First-principles data

Formula, System, Theory, Remark, Result
a-Ta2O5, "sulfur atom occupying a tantalum site (S(Ta)), averaged over sites", HSE06, this method missed its lab check; a learned potential made the glass; often inside a band, "vertical level position in the gap measured from E_V, charge change 0 to +1 0.11 eV; E_CBM − ε_vert(0→+1) 4.78 eV"
a-Al2O3, "vanadium atom occupying an aluminum site, averaged over sites", HSE06, this method missed its lab check; a learned potential made the glass, "vertical level position in the gap measured from E_V, charge change +2 to +1 2.34 eV; E_CBM − ε_vert(+2→+1) 3.12 eV; vertical level position in the gap measured from E_V, charge change +1 to 0 4.06 eV; E_CBM − ε_vert(+1→0) 1.40 eV; vertical level position in the gap measured from E_V, charge change 0 to +1 0.89 eV; E_CBM − ε_vert(0→+1) 4.57 eV"